Calculated properties

monoclinic CoW3N6 (Cm, No. 8) | r²SCAN | unit cell volume (Z = 2) 212.0 Å³
cubic NbPt3 (Pm-3m, No. 221) | CHGNet 0.3.0 (machine-learned potential) | conventional cell volume 64.11 Å³ | number of atoms in the cell 4
tetragonal ScV2 (I4/mmm, No. 139) | r²SCAN | conventional cell volume 104.4 Å³ | number of atoms in the cell 6
spiroffite (Mn2Te3O8) | r2SCAN+U | unit cell volume 825.8 Å³ | number of formula units Z 4
CoAg4Cu3 (Pm) | PET-OMat-S (machine-learned potential) | unit cell volume 118.4 Å³ | number of atoms in the cell 8
FePd4Co4 (C2/m) | PBEsol | conventional cell volume 226.9 Å³ | number of atoms in the cell 18
hexagonal TaNb2N3 (P-62c, No. 190) | HISS | cell volume V 133.7 Å³ | number of formula units Z 2
monoclinic Ba4CuAu (P2/m, No. 10) | r²SCAN | unit cell volume 247.9 Å³ | number of formula units Z 1
hexagonal ZrTi2O3 (P-62m, No. 189) | r2SCAN+rVV10 | volume of the unit cell 65.40 Å³ | number of atoms in the cell 6 | volume per atom 10.90 Å³
tetragonal tellurium (I4/mmm, No. 139) | PBE | cell volume V (4 atoms) 128.7 Å³
CdHgO2 (Pmmn) | LDA | unit cell volume (8 atoms) 104.9 Å³
cubic Mg4Zr4Cu3AgIn4 (P-43m, No. 215) | PET-OMAD-S (machine-learned potential) | cell volume V (Z = 1) 302.4 Å³